First-principles data

compound & symmetry & theory & electronic specific heat coefficient [mJ/(mol K²)] \\
\hline
MnSi2 & P4/mmm & PBEsol+DMFT & 11.313 \\